At the r²SCAN level, SrAgZnSi2 in I-4m2, #119 shows an energy above hull of 0.0 meV/atom, a cohesive energy of 3.44 eV/atom, a states at Fermi level of 0.22 per eV per atom, an unenhanced Sommerfeld coefficient of 2.55 mJ/(mol K²) and a density of 5.38 g/cm³.
At the r²SCAN level, Sr2RhC2 in P-3m1, #164 shows an energy above hull of 0.0 meV/atom, a cohesive energy of 5.14 eV/atom, a states at Fermi level of 0.56 per eV per atom, an unenhanced Sommerfeld coefficient of 6.55 mJ/(mol K²) and a density of 4.79 g/cm³.
According to r²SCAN, CeNp5P6 in C2/m has an energy above hull of 0.0 meV/atom, a cohesive energy of 5.43 eV/atom, a states at Fermi level of 0.41 per eV per atom, an unenhanced Sommerfeld coefficient of 11.4 mJ/(mol K²) and a density of 8.59 g/cm³.
At the r²SCAN level, HfVMn in Amm2, #38 shows an energy above hull of 58 meV/atom, a cohesive energy of 4.88 eV/atom, a states at Fermi level of 0.92 per eV per atom, an unenhanced Sommerfeld coefficient of 6.48 mJ/(mol K²), a density of 9.95 g/cm³ and a formation energy with spin-orbit coupling of -0.135 eV/atom.
According to GGA-PBEsol, Si2CGe in Fmm2, #42 has a lowest optical phonon at the zone centre (negative if imaginary) of 150.8 cm⁻¹, a mean linear thermal expansion coefficient at 300 K of 3.033 10⁻⁶/K, a mean Grüneisen parameter at 300 K of 0.532, a heat capacity at constant pressure at 300 K of 75.60 J/(mol K) and an entropy at 298.15 K of 76.24 J/(mol K).
At the r²SCAN level, TiVB3 in Cmcm, #63 shows an energy above hull of 21 meV/atom, a cohesive energy of 6.60 eV/atom, a states at Fermi level of 0.15 per eV per atom, an unenhanced Sommerfeld coefficient of 1.80 mJ/(mol K²) and a density of 5.02 g/cm³.
According to PBEsol+DMFT, ScRu2 in Fd-3m, #227 has an electronic heat capacity coefficient γ of 9.624 mJ/(mol K²).
According to r²SCAN, TaW5 in C2/m, #12 has an energy above hull of 0.0 meV/atom, a cohesive energy of 8.04 eV/atom, a states at Fermi level of 0.34 per eV per atom, an unenhanced Sommerfeld coefficient of 4.86 mJ/(mol K²), a density of 18.8 g/cm³ and a formation energy with spin-orbit coupling of -0.075 eV/atom.